Calculated properties

PrCuSe2 [P2_1/c, no. 14]; r2SCAN; E_form -1.5 eV atom⁻¹